DFT results

| Crystal | Symmetry | Theory | Theoretical band gap [eV] |
|---|---|---|---|
| Ca<sub>4</sub>LaN<sub>4</sub>Y | P2/m, monoclinic | HSE12s | 0.0 |
| Rb2Zn(CO3)2 | C2/m | hybrid DFT (HSE06) | 4.8 |